{"compound": "AuIrMoV", "space_group": "Pmmm", "method": "HSEsol", "volume of the unit cell (Z = 1) [Å³]": 57.15}
{"compound": "CSiSn₂", "space_group": "P6̄m2", "method": "r2SCAN+rVV10", "unit-cell volume [Å³]": 100.5, "number of formula units Z": 1}